Within PBEsol, tetragonal Ag1 Bi1 Sb2 Te4 [I4/mmm, tetragonal] is found to have a unit cell volume (16 atoms) of 469.1 Å³ and a volume per atom of 29.32 Å³.
Within PBE, orthorhombic Al2 N5 Sc2 Y1 [Immm, orthorhombic] is found to have a unit cell volume of 224.1 Å³ and a number of formula units Z of 2.
Within r2SCAN, ScAl2B5N8 [Cm] is found to have a volume of the conventional unit cell of 253.1 Å³ and a number of formula units Z of 2.
Within PBEsol, SrCuSb [P63/mmc] is found to have a unit cell volume (Z = 2) of 151.0 Å³ and a volume per atom of 25.17 Å³.